Calculated properties

crystal  functional  remark  result  experiment
ScPd/GaAs(110) Schottky junction  r2SCAN with HSE06 band edges  this method failed its lab check  Φ<sub>Bn</sub> 0.51 eV; Φ<sub>Bp</sub> 0.72 eV  -
PtSb(10-10) deposited on K<sub>3</sub>OI(100)  r2SCAN+rVV10 with HSE06 band edges  this method failed a lab check: a barrier's change between two metals on one substrate  Φ<sub>Bn</sub> 0.17 eV; Φ<sub>Bp</sub> 2.19 eV  -
HfSi<sub>2</sub>/AlGaSb<sub>2</sub>(110) Schottky junction  r2SCAN with HSE06 band edges  this method failed a lab check: a barrier's change between two contacts on one III–V crystal; this method failed a lab check: a barrier's change between two nitrides or other such compounds on Si or Ge  Φ<sub>Bn</sub> 0.39 eV; Φ<sub>Bp</sub> 0.45 eV  -
Zr<sub>3</sub>Au/CdZnTe<sub>2</sub>(001) Schottky junction  r2SCAN with HSE06 band edges  this method failed its lab check  Φ<sub>Bn</sub> 0.43 eV; Φ<sub>Bp</sub> 1.05 eV  -
Cs(110) deposited on GaP(110)  r2SCAN+rVV10 with HSE06 band edges  this method failed a lab check: a barrier's change between two metals on one substrate  Φ<sub>Bn</sub> 0.932 eV; Φ<sub>Bp</sub> 1.28 eV  Cs on GaP: Schottky barrier for electrons 0.93 eV (single crystal, (110) face, photoemission spectroscopy), Schottky barrier for holes 1.34 eV (single crystal, (110) face, photoemission spectroscopy)
a-Ti<sub>0.8</sub>Tm<sub>0.2</sub>O<sub>1.9</sub>/4H-SiC  r2SCAN with hybrid band edges  a learned potential made the glass; this method failed a lab check: barrier for electrons; 4f levels left out  ΔE<sub>c</sub> (Ti<sub>0.8</sub>Tm<sub>0.2</sub>O<sub>1.9</sub> relative to 4H-SiC) -0.331 eV  -
Sb/CdTe(110) Schottky junction  r2SCAN with HSE06 band edges  this method failed a lab check: a barrier's change between two contacts on one III–V crystal; this method failed a lab check: a barrier's change between two nitrides or other such compounds on Si or Ge  Φ<sub>Bn</sub> 0.393 eV; Φ<sub>Bp</sub> 0.850 eV  Sb on CdTe: Schottky barrier for electrons 0.76 eV (300 K, n-type, highest reported value), Schottky barrier for holes 0.97 eV
Au(001) on SiC(110) (zinc blende structure)  r2SCAN+rVV10 with HSE06 band edges  -  Φ<sub>Bn</sub> 0.68 eV  Au on SiC (4H): Schottky barrier for electrons 1.88 eV ((000-1) face, C face, zero-field barrier, I-V)
Ti(0001) deposited on CuGaS<sub>2</sub>(101)  r2SCAN+rVV10 with HSE06 band edges  this method failed a lab check: a barrier's change between two metals on one substrate  Φ<sub>Bn</sub> 0.783 eV; Φ<sub>Bp</sub> 1.40 eV  -
I4/mmm In(001) on I-42m NiSi3P4(100)  r2SCAN+rVV10 with HSE06 band edges  this method failed a lab check: a barrier's change between two metals on one substrate  Φ<sub>Bn</sub> 0.551 eV; Φ<sub>Bp</sub> 0.362 eV  -
AuSn on ZnO(10-10)  r2SCAN with HSE06 band edges  this method failed its lab check  Φ<sub>Bn</sub> -0.11 eV; Φ<sub>Bp</sub> 2.61 eV  -
Yb<sub>3</sub>Si<sub>5</sub>/BeTe(110) Schottky junction  r2SCAN with HSE06 band edges  this method failed a lab check: a barrier's change between two contacts on one III–V crystal; this method failed a lab check: a barrier's change between two nitrides or other such compounds on Si or Ge  Φ<sub>Bn</sub> 1.94 eV; Φ<sub>Bp</sub> 0.472 eV  -
MoP(10-11) deposited on cubic BN(110)  r2SCAN+rVV10 with HSE06 band edges  this method failed a lab check: a barrier's change between two metals on one substrate  Φ<sub>Bn</sub> 3.31 eV; Φ<sub>Bp</sub> 2.48 eV  -
P4/mmm NbRu(111) on P-4m2 InGaAs2(001) [zincblende (100)]  r2SCAN+rVV10 with HSE06 band edges  this method failed a lab check: a barrier's change between two metals on one substrate  Φ<sub>Bn</sub> 0.02 eV; Φ<sub>Bp</sub> 0.54 eV  -
Li(110) deposited on monoclinic Ga<sub>2</sub>O<sub>3</sub>(100)  r2SCAN+rVV10 with HSE06 band edges  this method failed a lab check: a barrier's change between two metals on one substrate  Φ<sub>Bn</sub> -0.10 eV; Φ<sub>Bp</sub> 4.26 eV  -
TiAl<sub>3</sub>(001) deposited on AlInP<sub>2</sub>(100) [zincblende (110)]  r2SCAN+rVV10 with HSE06 band edges  this method failed a lab check: a barrier's change between two metals on one substrate  Φ<sub>Bn</sub> 0.94 eV; Φ<sub>Bp</sub> 1.25 eV  -